[r²SCAN+rVV10] Na6At5Cl (space group C2/m): ΔE_hull = 26 meV/atom, theoretical density = 5.07 g cm⁻³, ΔHf (incl. SOC) = -1.285 eV atom⁻¹